{"formula": "Co2(SeO3)F2", "sg": "Pnma", "case": "(011) surface, ending in O over Se, from the bulk band edges", "xc": "r²SCAN+U", "surface electron affinity χ [eV]": 2.95}
{"formula": "witherite (barium carbonate)", "case": "(001) surface plane, top layer Ba, then O, from the bulk band edges", "xc": "r²SCAN", "surface electron affinity χ [eV]": -0.38}
{"formula": "orthorhombic distrontium germanide(101) surface", "case": "top layer Sr, then Ge, from the bulk band edges", "xc": "r²SCAN", "surface electron affinity χ [eV]": 2.03}
{"formula": "α-potassium hydrogen difluoride(101) surface", "case": "top layer half a plane of K, then F, from the bulk band edges", "xc": "HSE06", "surface electron affinity χ [eV]": -0.64}
{"formula": "Sb6S4Te5", "sg": "C2/m, no. 12", "case": "atomically thin sheet, 2 layers thick", "xc": "rVV10", "surface electron affinity χ [eV]": 4.95}
{"formula": "Cs2PbBr4(100) surface", "sg": "C2/m, no. 12", "case": "slab thickness = 6.2 Å", "xc": "PBEsol", "surface electron affinity χ [eV]": 1.99}
{"formula": "SrRuTaO6(11-22) surface", "sg": "P312, no. 149", "case": "top layer O, then SrRuTaO4, from the bulk band edges", "xc": "HSE06", "surface electron affinity χ [eV]": 4.56}
{"formula": "TlTmTe2(10-14) surface", "sg": "R-3m, no. 166", "case": "top layer Te, then TlTm, from the bulk band edges", "xc": "r²SCAN+rVV10", "remark": "4f levels left out", "surface electron affinity χ [eV]": 3.25}